DFT results

[TM] Fe5Pt4 (I4/mmm), nonmagnetic calculation (remark: doubtful: it includes the strain energy of another functional's geometry): relative energy vs. the run started from ferromagnetic order = 454.1 meV per Fe atom